Compound & Space group & System & Method & Result \\
\hline
Nb$_2$Ge & I4/mcm & - & r2SCAN meta-GGA & superconducting gap Δ 0.82 meV; relative spread of the superconducting gap 78 %; λ$_L$ 78 nm; coherence length in the superconducting state 49 nm; electronic heat capacity coefficient renormalised by electron-phonon coupling 8.1 mJ/(K² mol of formula units); density of states at the Fermi level for both spins 0.67 per eV per atom \\
chalcopyrite CdSiAs2 & I-42d & Co on Cd's site, in the growth that favours it most & r²SCAN with HSE06 band edges & defect formation energy with E$_F$ halfway between the VBM and CBM 1.25 eV \\